Calculated properties

At the PBEsol level, ZrSi2O6 [C222] shows a volume of the unit cell (Z = 2) of 308.3 Å³ and a volume per atom of 17.13 Å³.

According to PET-OMAD-S (machine-learned potential), rhombohedral Al3Ga4P3Sb4 [R3m, rhombohedral] has a volume of the unit cell (hexagonal axes) of 1046 Å³, a number of atoms in the cell of 42 and a volume per atom of 24.91 Å³.

At the PET-OMAD-S (machine-learned potential) level, monoclinic Pd2NbZrSi4 [Pm, monoclinic] shows a unit-cell volume (Z = 1) of 122.8 Å³.

According to optB86b-vdW, hexagonal BaAs4O6S [P6/mmm, hexagonal] has a cell volume of 196.0 Å³ and a number of atoms in the cell of 12.

At the PET-OMat-S (machine-learned potential) level, hexagonal GaAgHf [P-6m2, hexagonal] shows a volume of the conventional unit cell (3 atoms) of 54.63 Å³.

At the r2SCAN+rVV10 level, monoclinic PbZr5Se8 [C2/m, monoclinic] shows a unit cell volume (Z = 2) of 660.5 Å³.

According to r2SCAN, CsCl-type nickel beryllide has a conventional cell volume (2 atoms) of 17.34 Å³.

At the r2SCAN level, Na2NiVS4 [P-1] shows a unit cell volume of 343.8 Å³, a number of atoms in the cell of 16 and a volume per atom of 21.49 Å³.

At the MACE-MPA-0 (machine-learned potential) level, monoclinic AlSc2YN4 [C2/m, monoclinic] shows a volume of the unit cell of 186.3 Å³, a number of formula units Z of 2 and a volume per atom of 11.65 Å³.

At the HSE06 level, orthorhombic PtCd2O4 [Pbam, orthorhombic] shows a unit cell volume (Z = 2) of 170.5 Å³.

According to r2SCAN, Ca3ScGe4 [Pmm2] has a unit cell volume of 184.2 Å³ and a number of formula units Z of 1.

According to PET-OMat-S (machine-learned potential), cubic AlCu2Nb [Fm-3m, cubic] has a conventional cell volume of 228.0 Å³ and a number of formula units Z of 4.

At the MACE-MPA-0 (machine-learned potential) level, cubic RhV7 [Im-3m, cubic] shows a unit-cell volume (16 atoms) of 215.3 Å³.

At the r2SCAN level, tetragonal Si5O8Br4 [I-4, tetragonal] shows a unit cell volume of 834.7 Å³ and a number of atoms in the cell of 34.

According to r2SCAN, monoclinic MnCoBaOS2 [P2_1/m, monoclinic] has a unit cell volume of 252.4 Å³ and a number of atoms in the cell of 12.

According to HSE06, orthorhombic ZrCuTlTe3 [Cmcm, orthorhombic] has a unit-cell volume (Z = 4) of 691.4 Å³.

At the r2SCAN level, AlCr5S8 [F-43m] shows a unit cell volume of 1017 Å³ and a number of atoms in the cell of 56.

According to PBEsol, monoclinic GaYN2 [Cm, monoclinic] has a unit cell volume of 340.6 Å³ and a number of formula units Z of 6.

According to r2SCAN+U, orthorhombic Al2YCeO6 [Imm2, orthorhombic] has a unit cell volume of 209.4 Å³ and a number of atoms in the cell of 20.

At the PET-OMat-S (machine-learned potential) level, trigonal GeSi5C6 [P31m, trigonal] shows a unit cell volume of 129.2 Å³, a number of atoms in the cell of 12 and a volume per atom of 10.77 Å³.

At the r2SCAN level, tetragonal Cu2SrO2 [I4_1/amd, tetragonal] shows a cell volume V (Z = 4) of 291.9 Å³ and a volume per atom of 14.59 Å³.

According to r2SCAN, CsRh2S2 [I4/mmm] has a cell volume (Z = 2) of 222.3 Å³.

At the vdW-DF2 level, nickeline (nickel monoarsenide) shows a volume of the conventional unit cell (4 atoms) of 64.82 Å³.

At the r2SCAN+rVV10 level, triclinic Nb2SiO5 [P-1, triclinic] shows a unit cell volume of 374.7 Å³, a number of atoms in the cell of 32 and a volume per atom of 11.71 Å³.

According to r2SCAN, tetragonal Mn2ZnO3 [I-4m2, tetragonal] has a cell volume V of 149.5 Å³ and a number of atoms in the cell of 12.

At the MACE-MPA-0 (machine-learned potential) level, cubic FeYSrBaO6 [F-43m, cubic] shows a cell volume (Z = 4) of 564.0 Å³ and a volume per atom of 14.10 Å³.

According to r2SCAN, LiCo2Ni5 [P4/mmm] has a conventional cell volume (Z = 1) of 84.72 Å³.

At the SevenNet-l3i5 (machine-learned potential) level, tetragonal ZnMgO2 [I4_1/amd, tetragonal] shows a unit-cell volume (16 atoms) of 159.0 Å³.

At the r2SCAN level, orthorhombic W3B2 [Immm, orthorhombic] shows a cell volume (10 atoms) of 116.5 Å³.

At the r2SCAN+rVV10 level, CoNi2Ga [P4/mmm] shows a unit cell volume of 44.84 Å³ and a number of atoms in the cell of 4.

According to vdW-DF-cx, ZrCuPdAu [Pmmm] has a volume of the unit cell (4 atoms) of 65.22 Å³.

At the PBEsol level, cubic Rh7Mn [Fm-3m, cubic] shows a cell volume V (Z = 4) of 427.5 Å³.